Formula  Symmetry  Functional  Result
Na3BaSrN  P3m1  r²SCAN  cell volume V (Z = 1) 214.1 Å³
CrRh2Al8  Immm, no. 71  r²SCAN  cell volume V 323.4 Å³; number of atoms in the cell 22